{"compound": "Ru2Ge3", "space_group": "Pbcn", "method": "r2SCAN", "unit cell volume [Å³]": 607.2, "number of atoms in the cell": 40, "volume per atom [Å³]": 15.18}
{"compound": "CuTi2SbO6", "space_group": "R3", "method": "r2SCAN+rVV10", "unit cell volume (hexagonal axes, Z = 3) [Å³]": 334.5}
{"compound": "NiCuPt2Zr8", "space_group": "I4/mmm", "method": "r2SCAN+rVV10", "unit cell volume [Å³]": 463.6, "number of atoms in the cell": 24}
{"compound": "SrPbZrTiO6", "space_group": "Pm", "method": "SevenNet-l3i5 (machine-learned potential)", "unit cell volume (10 atoms) [Å³]": 140.8, "volume per atom [Å³]": 14.08}
{"compound": "wurtzite CdSe", "space_group": "P63mc", "method": "MS-B86bl", "unit cell volume (4 atoms) [Å³]": 118.1, "volume per atom [Å³]": 29.52}
{"compound": "potassium manganate", "space_group": "Pnma", "method": "r2SCAN+U", "unit cell volume (28 atoms) [Å³]": 457.5, "volume per atom [Å³]": 16.34}
{"compound": "AlGaPSb", "space_group": "Pmm2", "method": "PET-OMat-S (machine-learned potential)", "unit cell volume [Å³]": 100.8, "number of formula units Z": 1}
{"compound": "TaAu4Al", "space_group": "Cmmm", "method": "r2SCAN", "unit cell volume [Å³]": 203.8, "number of formula units Z": 2, "volume per atom [Å³]": 16.98}
{"compound": "Al5NiPdCa", "space_group": "Imm2", "method": "r2SCAN", "unit cell volume (16 atoms) [Å³]": 278.6, "volume per atom [Å³]": 17.41}
{"compound": "CdCaF4", "space_group": "Pmmn", "method": "PET-MAD-S 1.6+D3(BJ) (machine-learned potential)", "unit cell volume (12 atoms) [Å³]": 157.1}
{"compound": "ZnTbRbTe3", "space_group": "Cmcm", "method": "r2SCAN+rVV10", "unit cell volume [Å³]": 812.4, "number of formula units Z": 4}
{"compound": "orthorhombic vanadium pentoxide", "space_group": "Pmmn", "method": "HSE06+D3", "unit cell volume (Z = 2) [Å³]": 174.6, "volume per atom [Å³]": 12.47}